compound; symmetry; system; experiment; theory; remark; result
PdP4F12; No. 217; -; -; r2SCAN+rVV10; -; "D_calc 2.91 g/cm3; decomposition energy (negative if stable) 13 meV atom⁻¹; cohesive energy (E_coh) 4.18 eV per atom"
intermetallic LiTm3In4; No. 123; -; -; DFT-r2SCAN; -; "D_calc 8.57 g/cm3; decomposition energy (negative if stable) 11 meV atom⁻¹; DOS at the Fermi level 0.40 per eV per atom"
amorphous tungsten-yttrium-aluminum-tantalum (51 at.% W, 20 at.% Y, 17 at.% Al and 12 at.% Ta); -; -; -; DFT-r2SCAN; "a learned potential made the glass; some cells are partly ordered"; material density 11.8 g/cm3
TiNb2Fe2Co2Zn; No. 115; -; -; DFT-r2SCAN; -; "D_calc 8.11 g/cm3; decomposition energy (negative if stable) 122 meV atom⁻¹; cohesive energy (E_coh) 4.82 eV per atom; DOS at the Fermi level 0.50 per eV per atom"
barium nickel sulfide (BaNiS3); No. 194; -; -; DFT-PBEsol; -; "D_calc 4.740 g/cm3; mean nearest-neighbour distance 2.459 Å; unit-cell edge length a 6.450 Å; lattice parameter c 5.683 Å; mean S-site bond distance (CN = 2) 2.267 Å"
intermetallic LaPd2Al2; No. 129; -; -; DFT-r2SCAN; -; "D_calc 6.83 g/cm3; decomposition energy (negative if stable) 0 meV atom⁻¹; cohesive energy (E_coh) 4.75 eV per atom; DOS at the Fermi level 0.71 per eV per atom"
intermetallic Ti4Nb3; No. 11; -; -; DFT-r2SCAN; -; D_calc 6.32 g/cm3
matlockite-type barium fluoride bromide; -; nonmagnetic calculation; BaBrF (P4/nmm): density 4.96 g/cm³ (291 K); r2SCAN+rVV10; -; "D_calc 5.23 g/cm3; cohesive energy (E_coh) 4.99 eV per atom"